Simulation summary

| compound | space group | system | theory | result |
|---|---|---|---|---|
| HgCdTe$_2$ | P$\bar{4}$m2 | T = 300 K | r2SCAN+rVV10 | percentage ratio of third-order to harmonic forces under classical thermal sampling 25; four-phonon share of heat-carrying phonon scattering in per cent 44; coherence contribution to lattice thermal conductivity in percent 8 |
| LiBaSb | P63/mmc | at 300 K | r2SCAN+rVV10 | percentage ratio of third-order to harmonic forces under classical thermal sampling 18; four-phonon share of heat-carrying phonon scattering in per cent 24; coherence contribution to lattice thermal conductivity in percent 1 |
| Mg$_2$HfZrN$_4$ | P2/m | T = 300 K | r²SCAN | percentage ratio of third-order to harmonic forces under classical thermal sampling 11; four-phonon share of heat-carrying phonon scattering in per cent 6; coherence contribution to lattice thermal conductivity in percent 3 |
| ZnCr$_5$S$_8$ | I$\bar{4}$m2 | T = 300 K | r²SCAN | percentage ratio of third-order to harmonic forces under classical thermal sampling 16; four-phonon share of heat-carrying phonon scattering in per cent 5; coherence contribution to lattice thermal conductivity in percent 2 |
| CuScF$_5$ | C2/c | T = 300 K | r²SCAN | percentage ratio of third-order to harmonic forces under classical thermal sampling 19; four-phonon share of heat-carrying phonon scattering in per cent 20; coherence contribution to lattice thermal conductivity in percent 22 |
| Ag$_3$SnP$_7$ | P2$_1$/m | T = 300 K | r²SCAN | percentage ratio of third-order to harmonic forces under classical thermal sampling 18; four-phonon share of heat-carrying phonon scattering in per cent 10; coherence contribution to lattice thermal conductivity in percent 4 |
| BaCrSe$_2$F | P2$_1$/m | T = 600 K | r²SCAN | percentage ratio of third-order to harmonic forces under classical thermal sampling 27; four-phonon share of heat-carrying phonon scattering in per cent 17; coherence contribution to lattice thermal conductivity in percent 13 |
| Ba2In2O5 | Pmm2 | at 300 K | r²SCAN | percentage ratio of third-order to harmonic forces under classical thermal sampling 18; four-phonon share of heat-carrying phonon scattering in per cent 11; coherence contribution to lattice thermal conductivity in percent 13 |
| Lu$_2$GeO$_5$ | C2/c | T = 300 K | r²SCAN | percentage ratio of third-order to harmonic forces under classical thermal sampling 15; four-phonon share of heat-carrying phonon scattering in per cent 12; coherence contribution to lattice thermal conductivity in percent 16 |
| CmCl3 | P63/m | at 600 K | r²SCAN | percentage ratio of third-order to harmonic forces under classical thermal sampling 23; four-phonon share of heat-carrying phonon scattering in per cent 11; coherence contribution to lattice thermal conductivity in percent 22 |
| Lu6IrO12 | R-3 | at 300 K | r²SCAN | percentage ratio of third-order to harmonic forces under classical thermal sampling 14; four-phonon share of heat-carrying phonon scattering in per cent 14; coherence contribution to lattice thermal conductivity in percent 10 |
| xenotime holmium(III) phosphate | - | T = 600 K | r²SCAN | percentage ratio of third-order to harmonic forces under classical thermal sampling 18; four-phonon share of heat-carrying phonon scattering in per cent 10; coherence contribution to lattice thermal conductivity in percent 5 |
| Fe$_2$(HPO$_3$)$_3$ (ferric phosphite) | P6$_3$/m | T = 300 K | r2SCAN+U | percentage ratio of third-order to harmonic forces under classical thermal sampling 15 |